DFT results

According to r²SCAN, In4AgCu3Hf4Mg4 (P-43m, no. 215) has a unit-cell volume (16 atoms) of 303.5 Å³.

At the r2SCAN+SOC level, Ag3LiPd2Y6 (I4mm, no. 107) shows a unit-cell volume (24 atoms) of 555.0 Å³.

At the r²SCAN level, CsTaN2 (I-42d) shows a unit-cell volume of 341.0 Å³, a number of atoms in the cell of 16 and a volume per atom of 21.31 Å³.

At the r2SCANh level, Pd2LaAs2 (I4/mmm, no. 139) shows a unit-cell volume of 194.5 Å³, a number of atoms in the cell of 10 and a volume per atom of 19.45 Å³.